{"compound": "HgSe4Te2Zn5", "space_group": "P31m, No. 157", "method": "PBEsol", "cell volume V [Å³]": 302.4, "number of atoms in the cell": 12}
{"compound": "half-Heusler LuPtBi", "space_group": "F-43m", "method": "LDA+U", "cell volume V [Å³]": 278.6, "number of atoms in the cell": 12, "volume per atom [Å³]": 23.22}
{"compound": "LiSc5S8", "space_group": "C2/m", "method": "r²SCAN", "cell volume V [Å³]": 565.0, "number of atoms in the cell": 28}
{"compound": "lutetium fluoride (LuF3)", "space_group": "P63/m, No. 176", "method": "PBEsol+U", "cell volume V (Z = 2) [Å³]": 100.3}
{"compound": "Ga13Sc5", "space_group": "Cmmm, No. 65", "method": "r²SCAN", "cell volume V (36 atoms) [Å³]": 617.0}
{"compound": "AlAs2In5Sb4", "space_group": "P3m1, No. 156", "method": "PBEsol", "cell volume V (12 atoms) [Å³]": 377.8}
{"compound": "HSeTl", "space_group": "P-1, No. 2", "method": "r²SCAN+D3(BJ)", "cell volume V (6 atoms) [Å³]": 154.6}
{"compound": "RbCrF3", "space_group": "P3121", "method": "r²SCAN+U+rVV10", "cell volume V [Å³]": 223.8, "number of formula units Z": 3}